{"compound": "CoPtSSe", "space_group": "P-6m2", "method": "PBEsol", "remark": "not the ground state", "total magnetic moment [μB per formula unit]": 0.00}
{"compound": "potassium orthotungstate", "space_group": "C2/m, no. 12", "method": "r2SCAN", "net moment per formula unit [μB]": 0.00}
{"compound": "SmScFe2Si2", "space_group": "P4/nmm", "method": "r2SCAN", "remark": "4f moments left out", "total spin moment [μB/formula unit]": 4.5}
{"compound": "Ba2Mo3As3", "space_group": "P-6m2", "method": "r²SCAN+rVV10", "magnetic moment per formula unit [μB]": 0.00}